## Tl4SnS4 (P21)
DFT (r2SCAN) results
cell volume (18 atoms): 544.9 Å³
volume per atom: 30.27 Å³

## Fe3Pd5 (Pmm2)
DFT-PBE results
cell volume (8 atoms): 114.6 Å³

## NaMnTiF6 (P-31c)
DFT (r2SCAN) results
cell volume: 241.2 Å³
number of atoms in the cell: 18

## 4H-Ge (P63/mmc)
DFT-PBEsol results
cell volume: 183.8 Å³
number of atoms in the cell: 8